Computed values

CaCo$_{11}$O$_{16}$ (space group P$\bar{4}$m2) by PBE+U -> cell volume V (Z = 1) 278.6 Å³
Fr$_6$Br$_3$Cl$_2$ (space group C2/m) by r²SCAN+rVV10 -> unit cell volume (Z = 2) 1145 Å³
GST (Ge$_2$Sb$_2$Te$_5$) (space group Cm) by PBEsol -> cell volume V 534.5 Å³, number of atoms in the cell 18
Ta2Co3Si (space group P63/mmc) by r2SCAN -> cell volume 149.9 Å³, number of formula units Z 2
silver (Ag) (space group Fm$\bar{3}$m) by LAK -> volume of the unit cell 77.35 Å³, number of atoms in the cell 4, volume per atom 19.34 Å³
potassium dimolybdate (K$_2$Mo$_2$O$_7$) (space group P$\bar{1}$) by HSE06 -> conventional cell volume (Z = 2) 363.7 Å³
TaRh$_2$Al$_3$ (space group P4/mmm) by PET-MAD-S 1.6 (machine-learned potential) -> unit cell volume 85.97 Å³, number of formula units Z 1
Pb$_2$TeS (space group R$\bar{3}$m) by r²SCAN+rVV10 -> unit cell volume (hexagonal axes) 359.5 Å³, number of formula units Z 3